{"compound": "trigonal Ag2CrS2F", "space_group": "P-3m1, #164", "method": "HSE06", "theoretical band gap [eV]": 1.58}
{"compound": "tetragonal W2Ru", "space_group": "I4/mmm, #139", "method": "HSE06", "theoretical band gap [eV]": 0.00}
{"compound": "orthorhombic Cs3Pt2O4", "space_group": "Cmcm, #63", "method": "r2SCAN", "convex hull distance ΔE_hull [meV atom⁻¹]": 0.0, "E_coh per atom [eV/atom]": 3.94, "theoretical density [g/cm³]": 7.15, "formation energy with SOC [eV/atom]": -1.193}
{"compound": "CsTaB2O6", "space_group": "Pmn21", "system": "(010) surface, ending in O over Cs and Ta", "method": "r2SCAN", "tensile surface stress τ averaged over in-plane directions [N/m]": 1.3}
{"compound": "Sr5V3O13", "space_group": "P63/m", "method": "r2SCAN", "rigidity modulus [GPa]": 32.1, "Young's modulus [GPa]": 84.2, "negative ratio of transverse to axial strain": 0.31, "theoretical density [g/cm³]": 4.07, "bulk modulus −V(∂P/∂V) [GPa]": 73.3, "A^U": 0.17}
{"compound": "orthorhombic Sr6ZnIn", "space_group": "Cmmm, #65", "method": "PBEsol", "average volume per atom [Å3/atom]": 40.9}
{"compound": "cubic SrSiO3", "space_group": "Pm-3m, #221", "system": "Ag_{Sr}", "method": "r2SCAN, against HSE06's band edges", "acceptor transition level relative to the valence band maximum [eV]": 1.51, "depth of the deepest CTL from the closest band edge [eV]": 1.51}
{"compound": "rhombohedral CaLuSe2", "space_group": "R-3m, #166", "method": "r2SCAN+SOC", "average volume per atom [Å3/atom]": 23.7}